Calculated properties

LaSiO3F (P-62c) by DFT-r2SCAN → elastic constant (C11) 175 GPa, elastic constant (C12) 94.1 GPa, elastic constant (C13) 69.2 GPa, elastic constant (C33) 205 GPa, elastic constant (C44) 45.6 GPa
Ra2SeS (R-3m) by r²SCAN+rVV10 → hole mass (in the ab plane) 1.1 m_e, hole mass (along c) 1.1 m_e
ZrFeSi (Pnma, orthorhombic) by DFT-r2SCAN → electrons per atom (filled shells, Zr 4d) 3.2, band centre from the Fermi level (filled shells, Zr 4d) -2.42 eV, electrons per atom (filled shells, Fe 3d) 6.8, band centre from the Fermi level (filled shells, Fe 3d) -2.61 eV, electrons per atom (filled shells, Si 3p) 3.2, band centre from the Fermi level (filled shells, Si 3p) -3.38 eV
InNpO4(OH)2 (P-1, triclinic) by DFT-r2SCAN → energy above hull 63 meV/atom, cohesive energy 4.77 eV/atom, density 6.40 g/cm³, formation energy with spin-orbit coupling -1.954 eV/atom
Cr2TaS6 (C2/m) by r²SCAN+rVV10 → states at the Fermi level per eV per atom of its element (Cr 3d) 0.40, states at the Fermi level per eV per atom of its element (Ta 5d) 0.19, states at the Fermi level per eV per atom of its element (S 3p) 0.27
Ta5MnRu6 (Immm, orthorhombic), recoil-free γ-ray resonance absorption by ruthenium-99 by DFT-r2SCAN → mean isomer shift against Ru metal -0.07 mm/s
AgGaSe2 (Pmn21) by PET-OMAD-S (machine-learned potential) → energy of formation -0.34 eV per atom [measured: AgGaSe2 (I-42d): formation enthalpy = -239.4 kJ/mol, or -0.6203 eV/atom (298 K, EMF)]
ordered Y3CTe0.5S1.5 (C2/m, monoclinic) by DFT-r2SCAN (remark: metallic, and in good metals electrons carry most of the heat) → bulk over shear modulus 1.53, longitudinal sound speed 5.72 km/s, transverse sound speed 3.38 km/s, mean sound speed 3.75 km/s, Debye temperature 403 K, minimum lattice thermal conductivity 0.91 W/(m K)
bcc Na by MS2 → elastic constant C44 5.9 GPa, elastic constant C66 5.9 GPa [measured: C44 = 4.19 GPa (single crystal, 299 K, low reliability)]
ordered Cs0.5Na0.5VO3 (C2/c, monoclinic) by DFT-r2SCAN → energy above hull 56 meV/atom, cohesive energy 5.29 eV/atom, density 3.15 g/cm³
LiNbO3-type MgSnO3 by DFT-HSE06 → calculated band gap 4.14 eV [measured: MgSnO3 (phase not stated): optical gap = 3.38 eV (film, direct allowed, spray-deposited from 1:1 Mg:Sn solution, annealed at 500 C, Tauc plot)]
EuAsO2I (P21/m, monoclinic) by DFT-r2SCAN → distance to the next valence band of its spin 0.00 eV, distance to the valence top of the other spin 2.76 eV